DFT results

r2SCAN meta-GGA predicts that BeO3Sr3Te (space group #194) has a volume of the unit cell of 357.4 Å³, a number of atoms in the cell of 16 and a volume per atom of 22.34 Å³.